Computed values

the sodium technetium arsenide NaTcAs in P4/nmm, tetragonal was studied in r2SCAN (remark: the magnetic order is undecided), where its magnetic moment equals 0.00 μB per formula unit.